formula & symmetry & case & functional & remark & top zone-centre optical mode [cm^-1] \\
\hline
monoclinic CrFe3PtNi & Pm & - & MACE-MPA-0 (machine-learned potential) & without LO-TO splitting & 260 \\
BaCaZnS3 & Cmcm & - & DFT (r2SCAN) & without LO-TO splitting & 322 \\
rhombohedral Sr3Bi2Te2S4 & R-3m & - & r2SCAN+rVV10 & without LO-TO splitting & 273 \\
monoclinic NiPtAg2O4 & P2/m & - & BEEF-vdW & without LO-TO splitting & 600 \\
tetragonal Sc6Cu2ZnAg3 & I4mm & - & SevenNet-l3i5 (machine-learned potential) & without LO-TO splitting & 208 \\
tetragonal NbPt & P4/nmm & - & PET-OMAD-S (machine-learned potential) & without LO-TO splitting & 245 \\
NaSrInF6 & P312 & - & PET-MAD-S 1.6 (machine-learned potential) & without LO-TO splitting & 498 \\
monoclinic Ga2AlB3N2P4 & Cm & +1.5% (001) biaxial strain & DFT (PBEsol) & without LO-TO splitting & 901 \\
Ca(SCN)2 & C2/c & - & DFT (r2SCAN) & without LO-TO splitting & 2088 \\
tetragonal WPtCu & P4/nmm & -2% (110) biaxial strain & DFT (r2SCAN) & without LO-TO splitting & 247 \\
trigonal PbHgSeTe & P3m1 & - & DFT (PBEsol) & without LO-TO splitting & 162 \\
rhombohedral Ru2Pt3 & R-3m & - & DFT (r2SCAN) & without LO-TO splitting & 269 \\
SnSb4Se7 & P-3m1 & - & r2SCAN+rVV10 & without LO-TO splitting & 207 \\
MnGeF6 & Fm-3m & - & r2SCAN+U & has imaginary modes; without LO-TO splitting & 670 \\
In8As7Sb & R3 & - & SevenNet-0 (machine-learned potential) & without LO-TO splitting & 198 \\
hexagonal Ti4AlC2S & P-6m2 & - & hybrid DFT (HSE06) & without LO-TO splitting & 652 \\
tetragonal LaVMnP2 & I-4m2 & - & DFT (r2SCAN) & doubtful; without LO-TO splitting & 348 \\
tetragonal Ga2Al3As5 & I-4m2 & - & GFN1-xTB (tight binding) & without LO-TO splitting & 360 \\
tetragonal GaGe2Bi & I-42d & - & DFT (r2SCAN) & without LO-TO splitting & 264 \\
monoclinic Mn2TiO6 & C2/m & - & DFT (r2SCAN) & without LO-TO splitting & 805 \\
cubic NaAg3ZrTe4 & P-43m & - & hybrid DFT (HSE06) & without LO-TO splitting & 233 \\
tetragonal Na2MnGe2Se6 & I4/mcm & - & r2SCAN+rVV10 & without LO-TO splitting & 313 \\
CsCl-type TiRu & - & under +2.25% shear between [001] and [110] & hybrid DFT (HSE06) & without LO-TO splitting & 238 \\
TiAlO3 & R-3 & +1% biaxial strain in the (0001) plane & DFT (r2SCAN) & without LO-TO splitting & 722 \\